## schafarzikite-type ZnSb2O4, Ni-on-Zn substitution (Ni_{Zn})
r2SCAN with HSE06 band edges results
zero-phonon transition energy for electron capture by the q = +1 defect: 2.78 eV
lattice relaxation energy for electron capture by the +1 charge state: 0.97 eV
⟨ħω⟩ (e⁻ capture, initial q = +1): 66 meV
lower limit of the Huang-Rhys parameter for electron capture at q = +1: 14.7
free-to-bound emission peak (radiative electron capture, initial q = +1): 1.81 eV